LiCa2Si3 in Pnnm | DFT (r2SCAN) | imaginary part of the interband dielectric function at 3 eV: 13 | imaginary part of the interband dielectric function at 5 eV: 8.1
hexagonal Al5Ca in P6/mmm, hexagonal | DFT (r2SCAN) | imaginary part of the interband dielectric function at 3 eV: 12 | imaginary part of the interband dielectric function at 5 eV: 3.4
rhombohedral AuPSn2 in R3m, rhombohedral | DFT (r2SCAN) | imaginary part of the interband dielectric function at 0.5 eV: 61 | imaginary part of the interband dielectric function at 0.75 eV: 53 | imaginary part of the interband dielectric function at 1 eV: 46 | imaginary part of the interband dielectric function at 1.25 eV: 51 | imaginary part of the interband dielectric function at 1.5 eV: 44 | imaginary part of the interband dielectric function at 2 eV: 26
orthorhombic CuPPtSe2 in Cmc2_1, orthorhombic | DFT (r2SCAN) | imaginary part of the interband dielectric function at 0.5 eV: 2.3 | imaginary part of the interband dielectric function at 0.75 eV: 8.0 | imaginary part of the interband dielectric function at 1 eV: 13 | imaginary part of the interband dielectric function at 1.25 eV: 16 | imaginary part of the interband dielectric function at 1.5 eV: 15 | imaginary part of the interband dielectric function at 2 eV: 19
orthorhombic Ba2CsS4Sn in Cmcm, orthorhombic | r²SCAN+rVV10 | imaginary part of the interband dielectric function at 0.5 eV: 0.00 | imaginary part of the interband dielectric function at 0.75 eV: 0.00 | imaginary part of the interband dielectric function at 1 eV: 0.00 | imaginary part of the interband dielectric function at 1.25 eV: 0.00 | imaginary part of the interband dielectric function at 1.5 eV: 0.00 | imaginary part of the interband dielectric function at 2 eV: 0.16
tetragonal Co3Fe2Mn in P4/mmm, tetragonal | DFT (r2SCAN) | imaginary part of the interband dielectric function at 3 eV: 20 | imaginary part of the interband dielectric function at 5 eV: 5.6
CaAgO2 in Cmmm | DFT (r2SCAN) | imaginary part of the interband dielectric function at 3 eV: 1.3 | imaginary part of the interband dielectric function at 5 eV: 2.1
tetragonal Ga5Ge3Sr2 in P-4m2, tetragonal | DFT (r2SCAN) | imaginary part of the interband dielectric function at 3 eV: 19 | imaginary part of the interband dielectric function at 5 eV: 6.5
LaTe in P63/mmc | r²SCAN+rVV10 | imaginary part of the interband dielectric function at 3 eV: 5.1 | imaginary part of the interband dielectric function at 5 eV: 9.3
tetragonal NS4Sc5 in I4/m, tetragonal | DFT (r2SCAN) | imaginary part of the interband dielectric function at 0.5 eV: 42 | imaginary part of the interband dielectric function at 0.75 eV: 24 | imaginary part of the interband dielectric function at 1 eV: 14 | imaginary part of the interband dielectric function at 1.25 eV: 9.8 | imaginary part of the interband dielectric function at 1.5 eV: 5.7 | imaginary part of the interband dielectric function at 2 eV: 3.3
HfNbPd in P4/nmm | DFT (r2SCAN) | imaginary part of the interband dielectric function at 3 eV: 17 | imaginary part of the interband dielectric function at 5 eV: 13
orthorhombic AsNb2Pd8 in Immm, orthorhombic | DFT (r2SCAN) | imaginary part of the interband dielectric function at 0.5 eV: 53 | imaginary part of the interband dielectric function at 0.75 eV: 43 | imaginary part of the interband dielectric function at 1 eV: 26 | imaginary part of the interband dielectric function at 1.25 eV: 23 | imaginary part of the interband dielectric function at 1.5 eV: 23 | imaginary part of the interband dielectric function at 2 eV: 34
orthorhombic In3Pt2ScTi2 in Amm2, orthorhombic | DFT (r2SCAN) | imaginary part of the interband dielectric function at 3 eV: 14 | imaginary part of the interband dielectric function at 5 eV: 10
Sc4Ni3Ga in R-3m | DFT (r2SCAN) | imaginary part of the interband dielectric function at 3 eV: 12 | imaginary part of the interband dielectric function at 5 eV: 9.7
monoclinic Ag4F2S in P2_1/m, monoclinic | DFT (r2SCAN) | imaginary part of the interband dielectric function at 0.5 eV: 0.96 | imaginary part of the interband dielectric function at 0.75 eV: 2.2 | imaginary part of the interband dielectric function at 1 eV: 2.4 | imaginary part of the interband dielectric function at 1.25 eV: 2.4 | imaginary part of the interband dielectric function at 1.5 eV: 2.6 | imaginary part of the interband dielectric function at 2 eV: 3.2
monoclinic Hg2Se2U in C2/m, monoclinic | r²SCAN+rVV10 | imaginary part of the interband dielectric function at 0.5 eV: 6.9 | imaginary part of the interband dielectric function at 0.75 eV: 6.5 | imaginary part of the interband dielectric function at 1 eV: 5.9 | imaginary part of the interband dielectric function at 1.25 eV: 4.6 | imaginary part of the interband dielectric function at 1.5 eV: 4.9 | imaginary part of the interband dielectric function at 2 eV: 8.1
tetragonal CoGaLaZn2 in P4/mmm, tetragonal | DFT (r2SCAN) | imaginary part of the interband dielectric function at 0.5 eV: 20 | imaginary part of the interband dielectric function at 0.75 eV: 15 | imaginary part of the interband dielectric function at 1 eV: 13 | imaginary part of the interband dielectric function at 1.25 eV: 16 | imaginary part of the interband dielectric function at 1.5 eV: 22 | imaginary part of the interband dielectric function at 2 eV: 21
orthorhombic Co3Ni in Pmmn, orthorhombic | DFT (r2SCAN) | imaginary part of the interband dielectric function at 3 eV: 15 | imaginary part of the interband dielectric function at 5 eV: 4.1
tetragonal MoPt5Zn4 in P4/mmm, tetragonal | DFT (r2SCAN) | imaginary part of the interband dielectric function at 3 eV: 12 | imaginary part of the interband dielectric function at 5 eV: 8.2
monoclinic Ag8Sn3 in C2/m, monoclinic | DFT (r2SCAN) | imaginary part of the interband dielectric function at 3 eV: 9.5 | imaginary part of the interband dielectric function at 5 eV: 4.1
monoclinic Ba6F3N2O in C2/m, monoclinic | DFT (r2SCAN) | imaginary part of the interband dielectric function at 0.5 eV: 0.32 | imaginary part of the interband dielectric function at 0.75 eV: 0.08 | imaginary part of the interband dielectric function at 1 eV: 0.04 | imaginary part of the interband dielectric function at 1.25 eV: 0.04 | imaginary part of the interband dielectric function at 1.5 eV: 0.14 | imaginary part of the interband dielectric function at 2 eV: 0.74
Rh5Ir4Pt in P4/mmm | DFT (r2SCAN) | imaginary part of the interband dielectric function at 0.5 eV: 192 | imaginary part of the interband dielectric function at 0.75 eV: 84 | imaginary part of the interband dielectric function at 1 eV: 58 | imaginary part of the interband dielectric function at 1.25 eV: 47 | imaginary part of the interband dielectric function at 1.5 eV: 41 | imaginary part of the interband dielectric function at 2 eV: 35
monoclinic CuGe4Hf4 in C2/m, monoclinic | DFT (r2SCAN) | imaginary part of the interband dielectric function at 3 eV: 14 | imaginary part of the interband dielectric function at 5 eV: 13
rhombohedral AuIn4Rh2 in R-3m, rhombohedral | DFT (r2SCAN) | imaginary part of the interband dielectric function at 0.5 eV: 97 | imaginary part of the interband dielectric function at 0.75 eV: 59 | imaginary part of the interband dielectric function at 1 eV: 35 | imaginary part of the interband dielectric function at 1.25 eV: 20 | imaginary part of the interband dielectric function at 1.5 eV: 19 | imaginary part of the interband dielectric function at 2 eV: 16
cubic MgPd4Y in F-43m, cubic | DFT (r2SCAN) | imaginary part of the interband dielectric function at 0.5 eV: 67 | imaginary part of the interband dielectric function at 0.75 eV: 62 | imaginary part of the interband dielectric function at 1 eV: 55 | imaginary part of the interband dielectric function at 1.25 eV: 32 | imaginary part of the interband dielectric function at 1.5 eV: 22 | imaginary part of the interband dielectric function at 2 eV: 19
orthorhombic RuY3 in Pnma, orthorhombic | DFT (r2SCAN) | imaginary part of the interband dielectric function at 3 eV: 15 | imaginary part of the interband dielectric function at 5 eV: 4.5
trigonal NS2Y3 in P-3m1, trigonal | DFT (r2SCAN) | imaginary part of the interband dielectric function at 0.5 eV: 69 | imaginary part of the interband dielectric function at 0.75 eV: 24 | imaginary part of the interband dielectric function at 1 eV: 7.8 | imaginary part of the interband dielectric function at 1.25 eV: 3.7 | imaginary part of the interband dielectric function at 1.5 eV: 2.0 | imaginary part of the interband dielectric function at 2 eV: 1.4
cubic MgNi4Sc in F-43m, cubic | DFT (r2SCAN) | imaginary part of the interband dielectric function at 3 eV: 12 | imaginary part of the interband dielectric function at 5 eV: 8.0
tetragonal Ag4Ba2Ge3Mg in P-4m2, tetragonal | DFT (r2SCAN) | imaginary part of the interband dielectric function at 0.5 eV: 61 | imaginary part of the interband dielectric function at 0.75 eV: 40 | imaginary part of the interband dielectric function at 1 eV: 25 | imaginary part of the interband dielectric function at 1.25 eV: 18 | imaginary part of the interband dielectric function at 1.5 eV: 19 | imaginary part of the interband dielectric function at 2 eV: 12
RhIrPt2 in P4mm | DFT (r2SCAN) | imaginary part of the interband dielectric function at 3 eV: 14 | imaginary part of the interband dielectric function at 5 eV: 4.2
orthorhombic SiTi3 in Pmmn, orthorhombic | DFT (r2SCAN) | imaginary part of the interband dielectric function at 0.5 eV: 79 | imaginary part of the interband dielectric function at 0.75 eV: 50 | imaginary part of the interband dielectric function at 1 eV: 36 | imaginary part of the interband dielectric function at 1.25 eV: 32 | imaginary part of the interband dielectric function at 1.5 eV: 28 | imaginary part of the interband dielectric function at 2 eV: 24
orthorhombic In3Ir5 in Cmmm, orthorhombic | DFT (r2SCAN) | imaginary part of the interband dielectric function at 3 eV: 13 | imaginary part of the interband dielectric function at 5 eV: 7.5